First-principles data

Crystal; Space group; Method; Result
Y2Ni3B6; Cmmm, no. 65; r2SCAN; "interband ε2 (3 eV) 12; interband ε2 (5 eV) 6.3"
Ca3Y3ScS8; R-3m, no. 166; r2SCAN; "states at the Fermi level per eV per atom of its element (Ca 3d) 0.24; states at the Fermi level per eV per atom of its element (Y 4d) 0.68; states at the Fermi level per eV per atom of its element (Sc 3d) 0.53; states at the Fermi level per eV per atom of its element (S 3p) 0.042"